DFT results

Within PET-OMATPES (a learned potential that was trained on r²SCAN), at its own relaxed structure and not DFT's, CsCl-type GdRh is found to have a cell volume (2 atoms) of 40.96 Å³.
tetragonal CaCu4P2 [P42/mnm, No. 136] was studied in HSEsol, where its cell volume equals 196.6 Å³ and its number of atoms in the cell equals 14.